Computed values

compound & theory & remark & result \\
\hline
monoclinic HfZrO4(001) [ferroelectric hafnia (100)]/cubic BaS(100) interface & r²SCAN+rVV10 & - & work per unit area to separate the interface into two free surfaces 0.906 J/m^2; shortest nearest-neighbor distance across the interface 2.42 Å; interface dipole 1.88 eV \\
cubic GeTe(110)/SiO2(110) [I-42d] interface, coincidence cell 2 & r²SCAN+rVV10 & - & work per unit area to separate the interface into two free surfaces 1.08 J/m^2; shortest nearest-neighbor distance across the interface 1.80 Å; interface dipole -2.41 eV \\
cubic Ca2Nb2O7(110)/cubic TiNiSn(110) interface & r²SCAN+rVV10 & - & work per unit area to separate the interface into two free surfaces 1.01 J/m^2; shortest nearest-neighbor distance across the interface 1.87 Å; interface dipole -0.86 eV \\
tetragonal ZnF2(100)/cubic FeSi(100) interface & r²SCAN+rVV10 & - & work per unit area to separate the interface into two free surfaces 1.01 J/m^2; shortest nearest-neighbor distance across the interface 1.70 Å; interface dipole 1.65 eV \\
trigonal Se(10-10)/tetragonal LaSF(001) interface & r²SCAN+rVV10 & - & work per unit area to separate the interface into two free surfaces 0.26 J/m^2; shortest nearest-neighbor distance across the interface 3.19 Å; interface dipole -0.22 eV \\
cubic GaN(100)/tetragonal AgLaOS(001) interface & r²SCAN+rVV10 & - & work per unit area to separate the interface into two free surfaces 2.20 J/m^2; shortest nearest-neighbor distance across the interface 2.17 Å; interface dipole 0.117 eV \\
orthorhombic ScAlN2(100) [wurtzite (11-20)]/orthorhombic Ta3N5(001) interface & r²SCAN+rVV10 & - & work per unit area to separate the interface into two free surfaces 2.49 J/m^2; shortest nearest-neighbor distance across the interface 1.92 Å; interface dipole -0.99 eV \\
Bi(0001) on LaScO3(001) (orthorhombic perovskite structure) & r²SCAN+rVV10 & this method failed a lab check: a work of adhesion's change between two substrates & reversible work per unit area to separate the interface into two free surfaces 0.38 J/m^2; metal–substrate work of adhesion Wa (not exceeding 2σ_metal) 0.38 J/m^2; contact angle 77 ° \\
cubic TiN(100)/cubic TiC(100) interface & r²SCAN+rVV10 & - & work per unit area to separate the interface into two free surfaces 4.15 J/m^2; shortest nearest-neighbor distance across the interface 2.09 Å; contact potential difference Φ(TiN) − Φ(TiC) -1.60 eV \\
cubic Co3O4(100)/cubic BaSnO3(100) interface & r²SCAN+rVV10 & - & work per unit area to separate the interface into two free surfaces 2.35 J/m^2; shortest nearest-neighbor distance across the interface 1.77 Å; interface dipole -0.253 eV \\
hexagonal NbSe2(0001)/orthorhombic MoP2(010) interface & r²SCAN+rVV10 & - & work per unit area to separate the interface into two free surfaces 0.427 J/m^2; shortest nearest-neighbor distance across the interface 2.89 Å; contact potential difference Φ(NbSe2) − Φ(MoP2) 0.877 eV \\
Immm V3B4(001) on C2/m Ga2O3(100) & r²SCAN+rVV10 & this method failed a lab check: work of separation & work per unit area to separate the interface into two free surfaces 2.57 J/m^2 \\